First-principles data

| compound | symmetry | functional | remark | result |
|---|---|---|---|---|
| monoclinic VTa$_{4}$S$_{8}$ | Cm, no. 8 | r2SCAN meta-GGA | - | volume of the unit cell (26 atoms) 483.3 Å³ |
| orthorhombic MoCr$_{2}$V$_{2}$ | Amm2, no. 38 | GGA-PBEsol | - | volume of the unit cell 252.7 Å³; number of atoms in the cell 20 |
| tetragonal Co$_{2}$ZrY | P4/mmm, no. 123 | PET-OMat-S (machine-learned potential) | - | volume of the unit cell (Z = 1) 70.13 Å³ |
| TaWSi2C4 | P3m1 | r2SCAN meta-GGA | - | volume of the unit cell 95.29 Å³; number of formula units Z 1; volume per atom 11.91 Å³ |
| orthorhombic Fe$_{2}$SeTe | Pmmn, no. 59 | SevenNet-0 (machine-learned potential) | doubtful: it relaxed to a cell whose proportions differ from the given one's by over 8% | volume of the unit cell (8 atoms) 133.5 Å³ |
| Mg2CoO3 | Immm | GGA-PBEsol | not the ground state | volume of the unit cell (12 atoms) 110.9 Å³ |
| tetragonal TiO$_{2}$ | P4$_{2}$nm, no. 102 | PBEsol+U | - | volume of the unit cell (Z = 2) 63.89 Å³ |
| monoclinic Ti$_{2}$LuMg$_{3}$N$_{3}$O$_{3}$ | C2/m, no. 12 | HISS | - | volume of the unit cell 243.8 Å³; number of formula units Z 2; volume per atom 10.16 Å³ |
| TaCO4 | Immm | r2SCAN+rVV10 | - | volume of the unit cell 298.3 Å³; number of formula units Z 4; volume per atom 12.43 Å³ |
| Si | - | PET-OMAD-S (machine-learned potential) | - | volume of the unit cell 160.4 Å³; number of atoms in the cell 8 |
| rock-salt VN | Fm-3m | AM05 | - | volume of the unit cell (Z = 4) 67.76 Å³ |
| orthorhombic Ta$_{4}$Zr$_{4}$Si$_{3}$Ge | Amm2, no. 38 | PET-MAD-S 1.6 (machine-learned potential) | - | volume of the unit cell (24 atoms) 439.3 Å³; volume per atom 18.30 Å³ |
| Al2GaB3N6 | Cm | GGA-PBEsol | - | volume of the unit cell (Z = 2) 199.4 Å³ |
| rhombohedral NaGeCl$_{3}$ | R3c, no. 161 | vdW-DF | - | volume of the unit cell (hexagonal axes, 30 atoms) 883.8 Å³; volume per atom 29.46 Å³ |
| rhombohedral CuBaF$_{6}$ | R-3m, no. 166 | SevenNet-0 (machine-learned potential) | - | volume of the unit cell (hexagonal axes) 341.3 Å³; number of atoms in the cell 24 |
| rhombohedral SnPb$_{4}$STe$_{4}$ | R-3m, no. 166 | GGA-PBEsol | - | volume of the unit cell (hexagonal axes, 30 atoms) 937.7 Å³ |
| tetragonal AgCsCl$_{2}$ | - | GGA-PBEsol | - | volume of the unit cell 240.0 Å³; number of atoms in the cell 8 |
| LaLuRu2O6 | R3 | r2SCAN meta-GGA | - | volume of the unit cell (hexagonal axes) 385.4 Å³; number of atoms in the cell 30; volume per atom 12.85 Å³ |
| tetragonal VNbO$_{5}$ | P4/nmm, no. 129 | r2SCAN meta-GGA | - | volume of the unit cell (14 atoms) 187.5 Å³ |
| W3Mo5 | C2 | HSE06 hybrid DFT | - | volume of the unit cell 249.0 Å³; number of formula units Z 2 |
| tetragonal In$_{3}$Ru | P4$_{2}$/mnm, no. 136 | r2SCAN meta-GGA | - | volume of the unit cell (16 atoms) 359.8 Å³ |
| rhombohedral TiSrO$_{3}$ | R3m, no. 160 | SevenNet-l3i5 (machine-learned potential) | - | volume of the unit cell (hexagonal axes, 15 atoms) 185.6 Å³ |
| tetragonal NiMgLi$_{8}$ | P4mm, no. 99 | r2SCAN meta-GGA | - | volume of the unit cell 569.1 Å³; number of formula units Z 3; volume per atom 18.97 Å³ |
| tetragonal Sr$_{4}$SbBiO | I4mm, no. 107 | PET-MAD-S 1.6 (machine-learned potential) | - | volume of the unit cell (Z = 2) 438.3 Å³ |